DFT results

| Formula | Space group | Method | Result |
|---|---|---|---|
| Cr2CoP3 | Pm | r2SCAN | nearest neighbours (Co–P) 2.23 Å; nearest neighbours (Cr–P) 2.29 Å |
| tetragonal Y3Pd12Ga | P4/mmm | r2SCAN | nearest neighbours (Pd–Ga) 2.71 Å; nearest neighbours (Pd–Pd) 2.71 Å; nearest neighbours (Y–Pd) 2.88 Å |
| cubic MgPt6Cu | Fm-3m | r2SCAN | nearest neighbours (Mg–Pt) 2.76 Å; nearest neighbours (Pt–Cu) 2.76 Å |
| monoclinic Rb2Cu2Si8O19 | P2_1/m | r²SCAN+U | nearest neighbours (Si–O) 1.58 Å; nearest neighbours (Cu–O) 1.90 Å; nearest neighbours (Rb–O) 2.99 Å |
| rhombohedral Tl4La3YS8 | R-3m | r²SCAN+rVV10 | nearest neighbours (Y–S) 2.78 Å; nearest neighbours (La–S) 2.87 Å; nearest neighbours (Tl–S) 3.23 Å |
| Rh2VSn | I4/mmm | r2SCAN | nearest neighbours (Rh–Sn) 2.73 Å; nearest neighbours (Rh–V) 2.73 Å |
| monoclinic sodium hexachloropalladate | P2_1/c | r2SCAN | nearest neighbours (Pd–Cl) 2.33 Å; nearest neighbours (Na–Cl) 2.82 Å |
| monoclinic CsNaMn2Br6 | C2/c | r²SCAN+U+rVV10 | nearest neighbours (Mn–Br) 2.46 Å; nearest neighbours (Na–Br) 2.92 Å; nearest neighbours (Cs–Br) 3.56 Å |